First-principles data

When hexagonal KSrCO3F in P-6m2 is calculated with DFT (PBEsol), the unit cell volume is 111.5 Å³, the number of atoms in the cell is 7 and the volume per atom is 15.94 Å³.
We ran r2SCAN meta-GGA on Ba4Pt11In in R3m and found that its unit cell volume (hexagonal axes) is 1197 Å³ and its number of formula units Z is 3.
We ran r2SCAN+rVV10 on hexagonal CrAsO3 (chromic arsenite) in P6322 and found that its unit cell volume is 257.6 Å³, its number of atoms in the cell is 20 and its volume per atom is 12.88 Å³.
We ran DFT (PBEsol) on rhombohedral NaIrSe2 in R-3m and found that its unit cell volume (hexagonal axes) is 243.7 Å³, its number of atoms in the cell is 12 and its volume per atom is 20.31 Å³.
When MgAlF5 in C2/c is calculated with r2SCAN meta-GGA, the unit cell volume (Z = 4) is 313.0 Å³ and the volume per atom is 11.18 Å³.
We ran LAK on tetragonal MgBeSe2 in P-4m2 and found that its unit cell volume (4 atoms) is 87.41 Å³.
We ran vdW-DF2 on L12 PdCu3 in Pm-3m and found that its unit cell volume (Z = 1) is 57.04 Å³.
When trigonal TaMoC2 in P-3m1 is calculated with DFT (PBE), the unit cell volume (4 atoms) is 44.58 Å³.
We ran r2SCAN+D3(BJ) on YHOSe in P21/m and found that its unit cell volume (Z = 2) is 132.2 Å³.
When C22H18CoN2O10 in P-1 is calculated with r2SCAN+rVV10, the unit cell volume (Z = 1) is 471.7 Å³ and the volume per atom is 8.900 Å³.
When AgBS2 in I-42d is calculated with r2SCAN meta-GGA, the unit cell volume is 257.7 Å³ and the number of formula units Z is 4.
We ran MACE-MPA-0 (machine-learned potential) on Ru3Ge in Fm-3m and found that its unit cell volume (Z = 4) is 225.5 Å³.
When Mg6S5Se in P-3m1 is calculated with MACE-MPA-0 (machine-learned potential), the unit cell volume (Z = 1) is 218.7 Å³.
When scheelite lutetium vanadate is calculated with r2SCAN meta-GGA, the unit cell volume is 272.9 Å³, the number of formula units Z is 4 and the volume per atom is 11.37 Å³.
We ran r2SCAN meta-GGA on monoclinic Ca2CuGe2 in C2/m and found that its unit cell volume is 425.2 Å³ and its number of formula units Z is 4.
We ran DFT (PBEsol) on tetragonal BaMgIn3 in I4mm and found that its unit cell volume (10 atoms) is 286.3 Å³.
We ran r2SCAN meta-GGA on Nb12PtIn3 in Pmmm and found that its unit cell volume (Z = 1) is 293.0 Å³.
We ran r2SCAN+rVV10 on rhombohedral BiGeTe3 in R-3 and found that its unit cell volume (hexagonal axes, Z = 6) is 1018 Å³ and its volume per atom is 33.92 Å³.
We ran DFT (PBE) on monoclinic Ge4WSnO8 in P2/m and found that its unit cell volume (14 atoms) is 203.8 Å³.
When trigonal CsSrInI6 in P312 is calculated with r2SCAN+D3(BJ), the unit cell volume (Z = 1) is 459.1 Å³ and the volume per atom is 51.01 Å³.
We ran r2SCAN meta-GGA on Co2P in P-6 and found that its unit cell volume is 95.49 Å³, its number of formula units Z is 3 and its volume per atom is 10.61 Å³.
We ran DFT (PBE) on orthorhombic platinum monosilicide and found that its unit cell volume (Z = 4) is 122.9 Å³.
We ran revTPSS on CaPd2Ga in P63/mmc and found that its unit cell volume (Z = 2) is 151.4 Å³.
When orthorhombic Bi5As4Te in Immm is calculated with DFT (PBEsol), the unit cell volume (20 atoms) is 550.9 Å³.
When α-CdSO4 in Pmn21 is calculated with PBE0, the unit cell volume (Z = 2) is 151.1 Å³.
We ran r2SCAN meta-GGA on cubic NiLi7 in Fm-3m and found that its unit cell volume is 521.4 Å³, its number of atoms in the cell is 32 and its volume per atom is 16.29 Å³.
When orthorhombic WNi2 in Cmcm is calculated with DFT-LDA, the unit cell volume is 140.4 Å³ and the number of formula units Z is 4.
When PbB2Se4 in I422 is calculated with DFT (PBEsol), the unit cell volume is 301.1 Å³ and the number of atoms in the cell is 14.
We ran r2SCAN meta-GGA on orthorhombic Hf2Pt3 in Fmmm and found that its unit cell volume (20 atoms) is 350.7 Å³.
We ran DFT (PBE) on tetragonal Ba4PbTi5O15 in P4/mmm and found that its unit cell volume is 322.2 Å³, its number of atoms in the cell is 25 and its volume per atom is 12.89 Å³.
When hexagonal Hf3CoNi2Al3 in P-62m is calculated with SevenNet-0 (machine-learned potential), the unit cell volume is 140.1 Å³ and the number of formula units Z is 1.
When tetragonal NbCu2 in I4/mmm is calculated with SevenNet-0 (machine-learned potential), the unit cell volume (Z = 2) is 84.40 Å³.